Calculated properties

Br₄Nb in C2/m, monoclinic was studied in r2SCAN+D3(BJ), where its cell volume equals 577.0 Å³ and its number of atoms in the cell equals 20.
Be₃Hg₃Se₄Te₂ in P3m1, trigonal was studied in PBEsol, where its unit cell volume equals 290.5 Å³ and its number of formula units Z equals 1.
BrCl₅CsSbZn in P1, triclinic was studied in PBEsol, where its volume of the unit cell equals 300.2 Å³, its number of formula units Z equals 1 and its volume per atom equals 33.36 Å³.
Cl₆Cs₂LiLu in Fm-3m, cubic was studied in r2SCAN0, where its cell volume equals 1125 Å³, its number of atoms in the cell equals 40 and its volume per atom equals 28.12 Å³.